Computed values

1. gallium orthovanadate (I4̄3d, no. 220): r2SCAN meta-GGA unit cell volume (72 atoms) 1359 Å³
2. BN (F-43m): DFT (PBE) unit cell volume 47.62 Å³, number of atoms in the cell 8
3. PbMg₈Cd₁₅Zn₈O₃₂ (C2/m, no. 12): r2SCANh unit cell volume (Z = 2) 1446 Å³
4. Se48S7 (C2): HSE06 hybrid DFT unit cell volume 3804 Å³, number of formula units Z 2, volume per atom 34.58 Å³
5. LaYTaNbO₈ (P2, no. 3): CHGNet 0.3.0+D3(BJ) (machine-learned potential) unit cell volume (Z = 1) 157.1 Å³, volume per atom 13.09 Å³
6. Ti₅Pd (Cmmm, no. 65): HSE03 unit cell volume 197.4 Å³, number of formula units Z 2
7. Ca2Ni3PdGe4 (P-4m2): r2SCAN meta-GGA unit cell volume (Z = 1) 166.7 Å³
8. InGeBi (Cm): HSE06 hybrid DFT unit cell volume (Z = 2) 154.9 Å³, volume per atom 25.81 Å³
9. SbGa₃Se₄Te₂ (Cm, no. 8): DFT-LDA unit cell volume (Z = 2) 550.6 Å³, volume per atom 27.53 Å³
10. C₈H₈BNF₂ (P2₁, no. 4): r2SCAN+D4 unit cell volume 374.0 Å³, number of formula units Z 2
11. Ti2In5 (P4/mbm): r2SCAN meta-GGA unit cell volume 302.0 Å³, number of formula units Z 2
12. Ba2SnMo2N4 (Immm): r2SCAN meta-GGA unit cell volume (Z = 2) 450.2 Å³
13. ScSnSbS5 (P21/m): r2SCAN+rVV10 unit cell volume (Z = 8) 1526 Å³
14. TaTi₂Si₃ (P2/m, no. 10): r2SCAN+SOC unit cell volume (6 atoms) 89.31 Å³
15. In3Al2N3As2 (R3m): HISS unit cell volume (hexagonal axes, 30 atoms) 526.9 Å³
16. Ga5AlP4Sb2 (Pmm2): DFT-LDA unit cell volume (Z = 1) 266.6 Å³